Calculations on NbBO4 in I41/amd with PBEsol yield an average linear CTE at room temperature from full quasi-harmonic PBEsol calculations of 3.4 ppm/K, a fraction of the positive expansion contribution compensated by NTE modes (mode Grüneisen parameter γi < 0) at room temperature, calculated with PBEsol of 4 %, a PBEsol minimum directional coefficient of linear thermal expansion α_min at room temperature of 3.0 ppm/K and a largest principal CTE at room temperature from PBEsol of 3.5 ppm/K.